Calculated properties

formula  symmetry  method  hole Fröhlich coupling constant  Fröhlich coupling constant α_e
delafossite CuYO2  R-3m, no. 166  r2SCAN meta-GGA  3.9  1.6
Zn2SeS  R3m  r2SCAN meta-GGA  0.90  0.47